r2SCAN gives monoclinic KAuH (potassium gold hydride) (space group C2/m, monoclinic) a principal component of the electric field gradient at the potassium site of 1.91 ×10²¹ V/m², an EFG asymmetry parameter η at the K site of 0.02, a modulus of the potassium nuclear quadrupole coupling e²Qq/h of 2.79 MHz, a highest ν$_{NQR}$(K) of 1.40 MHz, a principal component of the electric field gradient at the hydrogen site of 0.93 ×10²¹ V/m² and an EFG asymmetry parameter η at the H site of 0.01.

PET-OMAD-S (machine-learned potential) gives ZrNbSb (space group I4/mmm) an average volume per atom of 20.4 Å^3/atom.

HSE06 predicts that orthorhombic AgZrTiS$_4$ (silver zirconium titanium sulfide) (space group Imm2, orthorhombic) has a calculated minimum vertical gap between the valence and conduction bands of 0.87 eV.

r2SCAN predicts that orthorhombic intermetallic Ag$_8$Ga$_2$Sn (space group Imm2, orthorhombic) has a resistivity × MFP, worst axis of 18.2 ×10⁻¹⁶ Ω m².